{"formula": "trigonal LiLuSeTe", "sg": "P3m1, #156", "xc": "PBEsol", "unit cell volume [Å³]": 106.0, "number of atoms in the cell": 4}
{"formula": "tetragonal YCo4Sn6 intermetallic", "sg": "I-42m, #121", "xc": "PET-OMat-S (machine-learned potential)", "unit cell volume (22 atoms) [Å³]": 423.0}